First-principles data

r2SCAN run on Ag2PtBa3 (P2/m) finished: DOS at the Fermi level = 0.63 per eV per atom
r2SCAN run on Al4PtPdY2 (Amm2) finished: DOS at the Fermi level = 0.35 per eV per atom
r²SCAN+rVV10 run on a-Al0.56Si0.44O1.067N0.436 (remark: a learned potential made the glass) finished: optical dielectric constant = 3.07, static dielectric constant ε0 = 7.63
r2SCAN run on AgSnGe2Se4 (Fmm2) finished: optical reflectivity R at 450 nm = 54 %, optical reflectivity R at 550 nm = 50 %, optical reflectivity R at 633 nm = 50 %, optical reflectivity R at 650 nm = 50 %
HSE06 run on Ti2Mn2LaSr3O12 (P1) finished: calculated direct gap Eg^dir = 2.18 eV
r2SCAN run on AuTeO4 (P21/c) finished: density of states at the Fermi level with spin-orbit coupling = 0.07 per eV per atom
r2SCAN run on TaCuSn (P63/mmc) finished: near-Fermi-level density of states (DOS, window half-width ≈ 0.2 eV) = 0.792 states/eV per atom
r2SCAN run on InPtLa3 (C2/m) finished: stiffness coefficient c11 = 58.2 GPa, stiffness coefficient c12 = 13.0 GPa, stiffness coefficient c13 = 24.5 GPa, stiffness coefficient c22 = 82.0 GPa, stiffness coefficient c23 = 33.0 GPa, stiffness coefficient c33 = 61.1 GPa
r2SCAN run on hexagonal rubidium hexafluorogermanate (P63mc) finished: upper-bound estimate of the polarization reversal barrier Eb = 597 meV atom⁻¹, upper limit on the depth of the polar energy well = 46.7 meV atom⁻¹, upper limit of the intrinsic coercive field = 182 MV/cm, E_nonpolar − E_polar = 597 meV atom⁻¹
r2SCAN run on Ga2AlPAs2 (Imm2) finished: isotropic aggregate VP = 5.738 km s⁻¹, transverse wave speed cT in a polycrystalline solid = 3.349 km s⁻¹, Debye temperature from elastic constants = 395.0 K
r2SCAN run on RhBiLa2O6 (P21/c) finished: electron effective mass mn* (density of states) = 2.9 m₀, effective density of states at the conduction band edge at 300 K = 1.2e+20 cm⁻³, energy separation between the two lowest conduction bands = 0.00 eV, mh* = 3.0 m₀, hole DOS effective mass = 4.7 m₀, effective density of states in the valence band at 300 K = 2.5e+20 cm⁻³
r²SCAN+rVV10 with HSE06 band edges run on 1L ZrNCl on a Pt(100) electrode (remark: this method failed a lab check: a barrier's change between two contacts, against spectra) finished: Schottky barrier height for electrons = 0.535 eV, Schottky barrier height for holes = 2.346 eV
r2SCAN run on Co3Sc2Ge5 (Cmc21), dilute solid solution of tantalum finished: dissolution energy of tantalum = -1.03 eV, dissolution energy of tantalum at saturation = 0.18 eV, change in supercell volume due to one Ta atom = -4.2 Å^3
r²SCAN+rVV10 run on ZnAlSbTe (R3m) finished: net magnetization = 0.00 μB/atom
PBEsol run on ZnAuY2 (P4/mmm) finished: frequency of the lowest Γ-point optical mode (negative values denote imaginary frequencies) = 76.78 cm-1
r2SCAN run on Pt3Pd3Ti2 (P63/mmc) finished: r2SCAN electron-phonon resistivity at 300 K in the lowest-resistivity direction = 17.02 μΩ-cm
r2SCAN run on NbVRhPt (Pmmm) finished: bulk modulus B0 = 226 GPa
r²SCAN with HSE06 band edges run on Hf3O3N2 (Cmcm), interstitial N (remark: further charges may be stable) finished: (+/3+) defect level above the top of the valence band = 1.13 eV, (+/3+) defect level below the bottom of the conduction band = 3.45 eV, (0/+) defect level above the top of the valence band = 1.52 eV, (0/+) defect level below the bottom of the conduction band = 3.06 eV, (-/0) defect level above the top of the valence band = 1.95 eV, (-/0) defect level below the bottom of the conduction band = 2.63 eV
r²SCAN+rVV10 run on SrRbGeCl5 (C2/c) finished: conduction-band effective mass = 2.00 m₀
r2SCAN run on AgCu4Pd (Cmmm) finished: avg. Bader vol. (Pd) = 16.1 Å^3, avg. Bader vol. (Cu) = 11.7 Å^3, avg. Bader vol. (Ag) = 15.2 Å^3
r²SCAN+rVV10 run on Zr5P2Se4 (R-3m) finished: average interband contribution to Im(ε) in the 800–2500 nm range = 28
r²SCAN+rVV10 run on Tb3SmCs4Se8 (R-3m) finished: E(VB) − E(VB−1) = 0.00 eV
PBEsol+D3(BJ) run on Sn4TeSeS6 (R3m) finished: formation enthalpy = -0.49 eV/atom
r2SCAN run on strontium tetrafluoroberyllate (P21/c) (remark: without LO-TO splitting) finished: highest-frequency Γ mode without LO–TO splitting = 941 cm-1